magnesium metasilicate ilmenite, under uniaxial strain of +4.5% in the [0001] direction | DFT (PBEsol) | lowest optical phonon at the zone centre (negative if imaginary): 246.2 cm⁻¹ | mean lattice thermal conductivity at 300 K: 17.02 W/(m K) | lattice thermal conductivity across the c axis at 300 K: 19.98 W/(m K) | lattice thermal conductivity along the c axis at 300 K: 11.12 W/(m K) | mean lattice thermal conductivity at 300 K with a single isotope of each element: 17.27 W/(m K) [measured: unstrained MgSiO3 (enstatite, Pbca): thermal conductivity = 4.34 W/(m K) (293 K), thermal conductivity = 4.47 W/(m K) (293 K)]
NbV4Ru5 in P4/mmm | r2SCAN meta-GGA | elastic constant (C11): 405 GPa | elastic constant (C12): 170 GPa | elastic constant (C13): 188 GPa | elastic constant (C33): 367 GPa | elastic constant (C44): 91.7 GPa | elastic constant (C66): 95.2 GPa
monoclinic PbTi₃O₇ in P2₁/m, monoclinic, lead interstitial (Pbᵢ) | HSE06 hybrid DFT | transition level above valence band (+4/+2): 0.92 eV | transition level below conduction band (+4/+2): 2.40 eV
monoclinic GaAlP₂ in C2/m, monoclinic | r2SCAN meta-GGA (remark: doubtful) | static permittivity: 11
Lu-123 (Ba₂LuCu₃O₇) | r2SCAN meta-GGA | field gradient Vzz (Ba): 11.0 ×10²¹ V/m² | field gradient's asymmetry (Ba): 0.88 | quadrupole coupling size (Ba): 62.8 MHz | highest NQR line (Ba): 35.2 MHz | field gradient Vzz (Lu): 3.44 ×10²¹ V/m² | field gradient's asymmetry (Lu): 0.52
cubic Mo₃Cr₃C in Fd3̄m, cubic | r2SCAN+SOC | spin magnetisation: 0.12 T
triclinic C₈H₉N₃O₂Se₂ in P1̄, triclinic | DFT-LDA (remark: doubtful) | mean electron mass: 3.37 electron masses
Cd3PClI2 in Pm | HSE06 hybrid DFT | calculated band gap: 2.1 eV
monoclinic La₃Mg₇Al₄ in C2/m, monoclinic | r2SCAN meta-GGA | mean Bader basin volume (La): 27.0 Å³ | mean Bader basin volume (Mg): 11.8 Å³ | mean Bader basin volume (Al): 46.3 Å³
rhombohedral MgGa₂Se₂S₂ in R3̄m, rhombohedral, nitrogen at the selenium position (N_Se), under the most favorable growth conditions for the defect | r2SCAN+rVV10 with HSE06 band edges | formation energy with Fermi level at valence band top (charge +1): 2.13 eV | formation energy with Fermi level at valence band top (charge 0): 2.56 eV | formation energy with Fermi level at valence band top (charge -1): 3.18 eV
tetragonal MgPd₉In₂ in P4/mmm, tetragonal | r2SCAN meta-GGA | quadrupole coupling size (In): 4.79 MHz | highest NQR line (In): 0.799 MHz
L12 MnPt₃ in Pm3̄m, cubic | OFR2 | calculated band gap: 0.0 eV
rhombohedral SrNi₂Ir in R3̄m, rhombohedral | r2SCAN meta-GGA | states at Fermi level with spin-orbit coupling: 1.06 per eV per atom
Ba3PtO5 in P4/mbm | r2SCAN meta-GGA | states at Fermi level with spin-orbit coupling: 0.54 per eV per atom
monoclinic AuZnGa₂ in P2₁/m, monoclinic | r2SCAN meta-GGA | states at the Fermi level: 0.25 per eV per atom
monoclinic BaHo₄Si₅O₁₇ in P2₁/m, monoclinic | r2SCAN shifted to the HSE06 gap | refractive index at long wavelengths: 1.71 | electronic permittivity: 2.93 | refractive index at 589 nm: 1.73 | birefringence at long wavelengths: 0.026 | birefringence at 589 nm: 0.027 | Abbe number: 66